DFT results

MoGeSi in P4mm, no. 99 by LDA -> unit cell volume (Z = 4) 166.6 Å³